Se$_{69}$Sb$_{21}$S$_{10}$ glass
functional: r²SCAN+rVV10
mass density: 4.621 g/cm^3
mean bond length ⟨d⟩: 2.509 Å
formation energy per atom: -0.037 eV atom⁻¹